Calculated properties

Task: estimate the r2SCAN result for monoclinic BiTl2NaF6 in #14.
Answer: zz component of the Na electric-field-gradient tensor in its principal axis system 0.189 ×10²¹ V/m², EFG asymmetry (Na) 0.40, magnitude of the Na quadrupole coupling constant 0.476 MHz, Na NQR frequency ν_NQR (highest line) 0.244 MHz, zz component of the Tl electric-field-gradient tensor in its principal axis system -3.14 ×10²¹ V/m² and EFG asymmetry (Tl) 0.35